DFT results

Compound	Symmetry	Functional	Result
Hf₄NiIr	I422	r²SCAN	resistivity times mean free path along worst axis 16.4 ×10⁻¹⁶ Ω m²; spin polarisation of current -20 %
LaAgAs2	Fmm2	r²SCAN	resistivity times mean free path along worst axis 610 ×10⁻¹⁶ Ω m²
Nb₃VRu₄	P4/mmm	r²SCAN	resistivity times mean free path along worst axis 17.4 ×10⁻¹⁶ Ω m²
Y₂NiGa₃	Cm	r²SCAN	resistivity times mean free path along worst axis 32.4 ×10⁻¹⁶ Ω m²
YbFe6Ga6	Immm	r²SCAN	resistivity times mean free path along worst axis 25.3 ×10⁻¹⁶ Ω m²; spin polarisation of current 49 %
Hf₄Co₂Al₅	P2/m	r²SCAN	resistivity times mean free path along worst axis 47.3 ×10⁻¹⁶ Ω m²
Y₃Fe₄Ge₄	C2/m	r²SCAN	resistivity times mean free path along worst axis 65.0 ×10⁻¹⁶ Ω m²
LaNiPtGa₂	P4/nmm	r²SCAN	resistivity times mean free path along worst axis 33.3 ×10⁻¹⁶ Ω m²
La₃Ni	Pnma	r²SCAN	resistivity times mean free path along worst axis 30.1 ×10⁻¹⁶ Ω m²
V2SeS3	Pm	r2SCAN+rVV10	resistivity times mean free path along worst axis 298 ×10⁻¹⁶ Ω m²; spin polarisation of current -31 %
Sc3NiPd2	P-3m1	r²SCAN	resistivity times mean free path along worst axis 8.64 ×10⁻¹⁶ Ω m²
Y3Mg3PdAu2	P-62m	r²SCAN	resistivity times mean free path along worst axis 23.6 ×10⁻¹⁶ Ω m²
Y₅Al₄	P2₁/c	r²SCAN	resistivity times mean free path along worst axis 44.6 ×10⁻¹⁶ Ω m²
Ag₂GaS₃	Imm2	r²SCAN	resistivity times mean free path along worst axis 51.8 ×10⁻¹⁶ Ω m²
MgZn17In	R3m	r²SCAN	resistivity times mean free path along worst axis 12.4 ×10⁻¹⁶ Ω m²
TiPdZn	P4/nmm	r²SCAN	resistivity times mean free path along worst axis 19.7 ×10⁻¹⁶ Ω m²
RhCu₅Au₆	Immm	r²SCAN	resistivity times mean free path along worst axis 12.0 ×10⁻¹⁶ Ω m²
Sr3IrCu	Pmmn	r²SCAN	resistivity times mean free path along worst axis 60.9 ×10⁻¹⁶ Ω m²
Cu2InGa2	P63/mmc	r²SCAN	resistivity times mean free path along worst axis 10.7 ×10⁻¹⁶ Ω m²
ordered LaAg₂In₀.₅Al₁.₅	P4̄m2	r²SCAN	resistivity times mean free path along worst axis 17.5 ×10⁻¹⁶ Ω m²
Ti5NbAl2	I4/mmm	r²SCAN	resistivity times mean free path along worst axis 49.0 ×10⁻¹⁶ Ω m²
TiCo₆Zn₅	P2/m	r²SCAN	resistivity times mean free path along worst axis 41.7 ×10⁻¹⁶ Ω m²
Sc₂H	Pna2₁	r²SCAN	resistivity times mean free path along worst axis 32.9 ×10⁻¹⁶ Ω m²; spin polarisation of current -4 %
Sc6Ge2P3Se	C2/m	r²SCAN	resistivity times mean free path along worst axis 56.0 ×10⁻¹⁶ Ω m²
InGa3Bi	C2/m	r²SCAN	resistivity times mean free path along worst axis 21.5 ×10⁻¹⁶ Ω m²
Y₄Co₄In	C2/m	r²SCAN	resistivity times mean free path along worst axis 61.9 ×10⁻¹⁶ Ω m²
La2RuZn2	C2/m	r²SCAN	resistivity times mean free path along worst axis 33.1 ×10⁻¹⁶ Ω m²
Zr₂VRu₅B₂	P4/mbm	r²SCAN	resistivity times mean free path along worst axis 26.4 ×10⁻¹⁶ Ω m²
Sr₂Ni₅Cu₅	Pmmm	r²SCAN	resistivity times mean free path along worst axis 17.7 ×10⁻¹⁶ Ω m²; spin polarisation of current 26 %
Hf₄Ni₂Al₅	P2/m	r²SCAN	resistivity times mean free path along worst axis 29.8 ×10⁻¹⁶ Ω m²
ScZr2Sn	P4/mmm	r²SCAN	resistivity times mean free path along worst axis 14.6 ×10⁻¹⁶ Ω m²
BaLaAu2Sn2	P-3m1	r²SCAN	resistivity times mean free path along worst axis 41.6 ×10⁻¹⁶ Ω m²; spin polarisation of current -28 %